DFT results

HfRhIrAl (I-4m2)
functional: DFT (r2SCAN)
electric field gradient (EFG) V_zz at aluminum nuclei: 0.23 ×10²¹ V/m²
asymmetry parameter of the electric field gradient at Al: 0.00
absolute value of eQV_zz/h at the aluminum nucleus: 0.799 MHz
highest Al NQR frequency: 0.240 MHz

FrLaHgSe3 (Cmcm)
functional: r2SCAN+rVV10
electric field gradient (EFG) V_zz at francium nuclei: 9.31 ×10²¹ V/m²
asymmetry parameter of the electric field gradient at Fr: 0.05
electric field gradient (EFG) V_zz at lanthanum nuclei: 3.95 ×10²¹ V/m²
asymmetry parameter of the electric field gradient at La: 0.63
absolute value of eQV_zz/h at the lanthanum nucleus: 19.7 MHz
highest La NQR frequency: 4.04 MHz

Ca2YAg2 (P4/mbm)
functional: DFT (r2SCAN)
electric field gradient (EFG) V_zz at silver nuclei: -3.72 ×10²¹ V/m²
asymmetry parameter of the electric field gradient at Ag: 0.01

CeMgSn (Pnma)
functional: DFT (r2SCAN)
electric field gradient (EFG) V_zz at magnesium nuclei: -0.52 ×10²¹ V/m²
asymmetry parameter of the electric field gradient at Mg: 0.91
absolute value of eQV_zz/h at the magnesium nucleus: 2.49 MHz
highest Mg NQR frequency: 0.667 MHz
electric field gradient (EFG) V_zz at tin nuclei: 11.8 ×10²¹ V/m²
asymmetry parameter of the electric field gradient at Sn: 0.15

MgPtGa2 (Cmcm)
functional: DFT (r2SCAN)
electric field gradient (EFG) V_zz at magnesium nuclei: 2.61 ×10²¹ V/m²
asymmetry parameter of the electric field gradient at Mg: 0.94
absolute value of eQV_zz/h at the magnesium nucleus: 12.6 MHz
highest Mg NQR frequency: 3.36 MHz
electric field gradient (EFG) V_zz at gallium nuclei: 3.78 ×10²¹ V/m²
asymmetry parameter of the electric field gradient at Ga: 0.24

Y6C2I7 (C2/m)
functional: r2SCAN+rVV10
electric field gradient (EFG) V_zz at carbon nuclei: -0.57 ×10²¹ V/m²
asymmetry parameter of the electric field gradient at C: 0.48

RbTbIn2I6 (R3)
functional: r2SCAN+rVV10
electric field gradient (EFG) V_zz at rubidium nuclei: 1.99 ×10²¹ V/m²
asymmetry parameter of the electric field gradient at Rb: 0.00
absolute value of eQV_zz/h at the rubidium nucleus: 6.44 MHz
highest Rb NQR frequency: 3.22 MHz

RbK2TiCl6 (P1)
functional: r2SCAN+U+rVV10
electric field gradient (EFG) V_zz at rubidium nuclei: 1.75 ×10²¹ V/m²
asymmetry parameter of the electric field gradient at Rb: 0.24
absolute value of eQV_zz/h at the rubidium nucleus: 5.65 MHz
highest Rb NQR frequency: 2.85 MHz
electric field gradient (EFG) V_zz at titanium nuclei: 9.06 ×10²¹ V/m²
asymmetry parameter of the electric field gradient at Ti: 0.09